Computed values

Calculations on La₂(SeO₃)₃ (Pnma, no. 62) with r2SCAN yield a lattice vibrational free energy at 50 K of 62 meV per atom, a lattice vibrational free energy at 100 K of 60 meV per atom, a lattice vibrational free energy at 200 K of 47 meV per atom, a lattice vibrational free energy at 298 K of 26 meV per atom, a lattice vibrational free energy at 600 K of -74 meV per atom and a lattice vibrational free energy at 1000 K of -262 meV per atom. With r2SCAN, we obtain for La₆MgGe₂S₁₄ (P3, no. 143) a lattice vibrational free energy at 50 K of 36 meV per atom, a lattice vibrational free energy at 100 K of 33 meV per atom, a lattice vibrational free energy at 200 K of 16 meV per atom, a lattice vibrational free energy at 298 K of -12 meV per atom, a lattice vibrational free energy at 600 K of -137 meV per atom and a lattice vibrational free energy at 1000 K of -362 meV per atom.